Simulation summary

monoclinic CaCrAs2O7 (space group P21/c) by r²SCAN+U → 3d-projected electron count per Cr site in the occupied bands 4.3, occupied Cr 3d band centre relative to the VBM -1.46 eV, 4s-projected electron count per As site in the occupied bands 0.5, occupied As 4s band centre relative to the VBM -11.07 eV, 4p-projected electron count per As site in the occupied bands 1.1, occupied As 4p band centre relative to the VBM -7.16 eV
Tl2GeTe3 (space group Pnma) by r²SCAN+rVV10 → 6s-projected electron count per Tl site in the occupied bands 1.9, occupied Tl 6s band centre relative to the VBM -4.99 eV, 6p-projected electron count per Tl site in the occupied bands 1.2, 4s-projected electron count per Ge site in the occupied bands 1.5, occupied Ge 4s band centre relative to the VBM -9.20 eV, 4p-projected electron count per Ge site in the occupied bands 2.4
tetragonal Nb5Ni4As4 (space group I4/m) by r²SCAN → 4d-projected electron count per Nb site in the occupied bands 4.4, mean energy of the filled niobium 4d states measured from the Fermi level -2.83 eV, 3d-projected electron count per Ni site in the occupied bands 8.9, mean energy of the filled nickel 3d states measured from the Fermi level -2.09 eV, 4s-projected electron count per As site in the occupied bands 1.4, mean energy of the filled arsenic 4s states measured from the Fermi level -12.96 eV
rhombohedral Ta3W(PO4)6 (space group R3) by r²SCAN+U → 5d-projected electron count per Ta site in the occupied bands 2.3, occupied Ta 5d band centre relative to the VBM -7.25 eV, 5d-projected electron count per W site in the occupied bands 3.9, occupied W 5d band centre relative to the VBM -2.53 eV, 3p-projected electron count per P site in the occupied bands 1.0, occupied P 3p band centre relative to the VBM -7.76 eV
monoclinic Ag2Sc2US6 (space group C2/m) by r²SCAN → 4d-projected electron count per Ag site in the occupied bands 9.8, occupied Ag 4d band centre relative to the VBM -3.99 eV, 3d-projected electron count per Sc site in the occupied bands 1.6, 6d-projected electron count per U site in the occupied bands 2.4, 5f-projected electron count per U site in the occupied bands 2.9, occupied U 5f band centre relative to the VBM -0.69 eV
monoclinic Sc2Mn2Sn2C (space group C2/m) by r²SCAN → 3d-projected electron count per Sc site in the occupied bands 1.9, mean energy of the filled scandium 3d states measured from the Fermi level -2.32 eV, 3d-projected electron count per Mn site in the occupied bands 5.7, mean energy of the filled manganese 3d states measured from the Fermi level -2.98 eV, 5s-projected electron count per Sn site in the occupied bands 1.5, mean energy of the filled tin 5s states measured from the Fermi level -7.63 eV
monoclinic Ag2SiTe3 (space group Cc) by r²SCAN+rVV10 → 4d-projected electron count per Ag site in the occupied bands 9.9, occupied Ag 4d band centre relative to the VBM -4.03 eV, 3p-projected electron count per Si site in the occupied bands 2.5, 5s-projected electron count per Te site in the occupied bands 1.8, occupied Te 5s band centre relative to the VBM -11.46 eV, 5p-projected electron count per Te site in the occupied bands 4.5
hexagonal BaSrPd4In2 (space group P-6m2) by r²SCAN → 5p-projected electron count per In site in the occupied bands 2.3, mean energy of the filled indium 5p states measured from the Fermi level -2.51 eV
FePt (space group C2/m) by r²SCAN → 3d-projected electron count per Fe site in the occupied bands 6.5, mean energy of the filled iron 3d states measured from the Fermi level -3.33 eV, 5d-projected electron count per Pt site in the occupied bands 9.0, mean energy of the filled platinum 5d states measured from the Fermi level -3.77 eV
monoclinic CaGa2SiO6 (space group C2/c) by r²SCAN → 2p-projected electron count per O site in the occupied bands 5.1, occupied O 2p band centre relative to the VBM -2.41 eV
triclinic CoOs(NH3)6(SCN)6 (space group P-1) by r²SCAN+rVV10 → 3d-projected electron count per Co site in the occupied bands 7.4, occupied Co 3d band centre relative to the VBM -2.20 eV, 5d-projected electron count per Os site in the occupied bands 6.7, occupied Os 5d band centre relative to the VBM -2.44 eV, 2p-projected electron count per C site in the occupied bands 2.1, occupied C 2p band centre relative to the VBM -4.96 eV
orthorhombic Rb4ClF3 (space group Cmmm) by r²SCAN+rVV10 → 4p-projected electron count per Rb site in the occupied bands 6.0, occupied Rb 4p band centre relative to the VBM -7.92 eV, 3p-projected electron count per Cl site in the occupied bands 5.8, occupied Cl 3p band centre relative to the VBM -0.33 eV, 2p-projected electron count per F site in the occupied bands 5.8, occupied F 2p band centre relative to the VBM -0.65 eV
triclinic C15H21NO2 (space group P-1) by r²SCAN+rVV10 → 2p-projected electron count per N site in the occupied bands 3.9, occupied N 2p band centre relative to the VBM -5.12 eV
tetragonal RhPdPt6 (space group P4/mmm) by r²SCAN → 4d-projected electron count per Rh site in the occupied bands 8.1, mean energy of the filled rhodium 4d states measured from the Fermi level -2.81 eV, 4d-projected electron count per Pd site in the occupied bands 9.2, mean energy of the filled palladium 4d states measured from the Fermi level -2.82 eV, 5d-projected electron count per Pt site in the occupied bands 8.9, mean energy of the filled platinum 5d states measured from the Fermi level -3.45 eV
monoclinic PdAu2Bi4 (space group C2/m) by r²SCAN+rVV10 → 6p-projected electron count per Bi site in the occupied bands 3.2, mean energy of the filled bismuth 6p states measured from the Fermi level -3.10 eV
triclinic C13H13Cl2CuN3OS (space group P-1) by r²SCAN+rVV10 → 2p-projected electron count per C site in the occupied bands 2.7, occupied C 2p band centre relative to the VBM -5.35 eV, 2p-projected electron count per O site in the occupied bands 4.7, occupied O 2p band centre relative to the VBM -4.92 eV, 3p-projected electron count per S site in the occupied bands 4.0, occupied S 3p band centre relative to the VBM -2.57 eV